Compound & Space group & System & Functional & Result \\
\hline
Rh5 Ta1 & Cmmm, orthorhombic & +1% (010) biaxial strain, out-of-plane dimension fixed & DFT-PBEsol & D(E) averaged from about 0.2 eV below to about 0.2 eV above E$_{F}$ 0.826 states/eV per atom; E$_{strained}$ − E$_{unstrained}$ 5.565 meV/atom; mean in-plane normal stress in the tension-positive convention 6.138 GPa \\
Al1 Ir5 Ta4 & Pmmm, orthorhombic & - & DFT-r2SCAN & interband ε$_{2}$ at 0.5 eV 57; interband ε$_{2}$ at 0.75 eV 44; interband ε$_{2}$ at 1 eV 26; interband ε$_{2}$ at 1.25 eV 13; interband ε$_{2}$ at 1.5 eV 12; interband ε$_{2}$ at 2 eV 19 \\